Computed values

PBEsol predicts that Ru substituting for Gd in hexagonal Gd2O3 [P-3m1] (1 in 12) has a total spin magnetic moment of the cell of 78 μB and a largest atomic spin magnetic moment of 6.838 μB. PBEsol predicts that W substituting for Nb in Cs2AgNbSe4 [Fddd] (1 in 4) has a total spin magnetic moment of the cell of 1 μB and a largest atomic spin magnetic moment of 0.507 μB. r2SCAN gives the point defect V(Np)⁰ in BaNpO₈P₂ [No. 15] (48-atom supercell) a total spin magnetic moment of the cell of 5 μB and a largest atomic spin magnetic moment of 2.205 μB. r2SCAN gives the point defect Pd(V) (site 3 of 3) in BaO₈V₃ [No. 11] (substitution level 1/12) a total spin magnetic moment of the cell of 3 μB and a largest atomic spin magnetic moment of 0.681 μB. r²SCAN+rVV10 predicts that the point defect Bi(Ta) (site 3 of 3) in N₇Nb₄Ta₃ [No. 156] (16.7% Bi substitution) (remark: doubtful) has a total spin magnetic moment of the cell of 0.143 μB and a largest atomic spin magnetic moment of 0.025 μB. WC gives the point defect Re(Ga) in spinel Ga₂O₄Zn [No. 227] (25% Re substitution) (remark: doubtful: the moment doesn't fit the electron count, so bands are partly filled on this k-mesh) a total spin magnetic moment of the cell of 2.139 μB and a largest atomic spin magnetic moment of 1.081 μB. HSE06 gives the point defect V(P)⁰ (site 2 of 7) in ordered In₀.₈₇₅Al₀.₁₂₅P₀.₈₇₅As₀.₁₂₅ [No. 6] (32-atom supercell) (remark: doubtful) a total spin magnetic moment of the cell of 0.000 μB and a largest atomic spin magnetic moment of 0.000 μB. r2SCAN predicts that the point defect Ir(Sn) in O₄SnSr₂ [No. 138] (substitution level 1/4) has a total spin magnetic moment of the cell of 1 μB and a largest atomic spin magnetic moment of 0.541 μB. vdW-DF-cx gives the point defect V(In)⁰ (site 2 of 2) in AlInN₃Sc [No. 10] (48-atom supercell) (remark: doubtful: the moment doesn't fit the electron count, so bands are partly filled on this k-mesh) a total spin magnetic moment of the cell of 0.601 μB and a largest atomic spin magnetic moment of 0.049 μB. mTASK predicts that the point defect V(In)⁰ in Al₃GaIn₂Sb₆ [No. 25] (48-atom supercell) (remark: doubtful) has a total spin magnetic moment of the cell of 0.313 μB and a largest atomic spin magnetic moment of 0.057 μB. vdW-DF2 predicts that the point defect Nbᵢ⁰ in AlLu₂NbO₇ [No. 8] (33-atom supercell) has a total spin magnetic moment of the cell of 1 μB and a largest atomic spin magnetic moment of 0.493 μB. PBEsol predicts that the point defect Co(Mo) in scheelite-type CaMoO₄ [No. 88] (substitution level 1/4) has a total spin magnetic moment of the cell of 1 μB and a largest atomic spin magnetic moment of 0.489 μB.